{"compound": "Tl2InPaS4 (thallium indium protactinium sulfide)", "space_group": "P2/m, No. 10", "method": "r2SCAN+rVV10", "electrons per atom (filled shells, Pa 6d)": 2.7, "electrons per atom (filled shells, Pa 5f)": 1.6, "band centre from the valence band top (filled shells, Pa 5f) [eV]": -2.32, "electrons per atom (filled shells, S 3p)": 4.4, "band centre from the valence band top (filled shells, S 3p) [eV]": -3.34}
{"compound": "Ra4PbS5 (radium lead sulfide)", "space_group": "I4, No. 79", "method": "r2SCAN+rVV10", "electrons per atom (filled shells, Pb 6s)": 1.9, "band centre from the valence band top (filled shells, Pb 6s) [eV]": -6.45, "electrons per atom (filled shells, Pb 6p)": 1.6, "electrons per atom (filled shells, S 3p)": 5.3, "band centre from the valence band top (filled shells, S 3p) [eV]": -0.95}
{"compound": "TlMn2Se4 (thallium manganese selenide)", "space_group": "P2/m, No. 10", "method": "r2SCAN+rVV10", "electrons per atom (filled shells, Tl 6s)": 1.8, "band centre from the Fermi level (filled shells, Tl 6s) [eV]": -5.18, "electrons per atom (filled shells, Tl 6p)": 1.0, "electrons per atom (filled shells, Mn 3d)": 5.3, "band centre from the Fermi level (filled shells, Mn 3d) [eV]": -3.65, "electrons per atom (filled shells, Se 4p)": 4.6}
{"compound": "BaMgNiGa2 intermetallic", "space_group": "P4/mmm, No. 123", "method": "r²SCAN", "electrons per atom (filled shells, Ga 4p)": 2.6, "band centre from the Fermi level (filled shells, Ga 4p) [eV]": -2.49}
{"compound": "Ba6AsP2N", "space_group": "P21/c, No. 14", "method": "r2SCAN+rVV10", "electrons per atom (filled shells, Ba 5p)": 6.0, "band centre from the valence band top (filled shells, Ba 5p) [eV]": -13.13, "electrons per atom (filled shells, As 4s)": 1.8, "band centre from the valence band top (filled shells, As 4s) [eV]": -8.68, "electrons per atom (filled shells, As 4p)": 4.8, "band centre from the valence band top (filled shells, As 4p) [eV]": -0.78}
{"compound": "SrSbTe2F", "space_group": "P4/nmm, No. 129", "method": "r2SCAN+rVV10", "electrons per atom (filled shells, Sb 5s)": 1.9, "band centre from the valence band top (filled shells, Sb 5s) [eV]": -9.26, "electrons per atom (filled shells, Sb 5p)": 2.7, "band centre from the valence band top (filled shells, Sb 5p) [eV]": -3.79, "electrons per atom (filled shells, Te 5s)": 1.8, "band centre from the valence band top (filled shells, Te 5s) [eV]": -10.90}
{"compound": "Ca5Ni2 intermetallic", "space_group": "C2/c, No. 15", "method": "r²SCAN", "electrons per atom (filled shells, Ni 3d)": 9.2, "band centre from the Fermi level (filled shells, Ni 3d) [eV]": -1.37}
{"compound": "SrCaMgZn", "space_group": "P4mm", "method": "r²SCAN", "electrons per atom (filled shells, Zn 3d)": 10, "band centre from the Fermi level (filled shells, Zn 3d) [eV]": -7.12}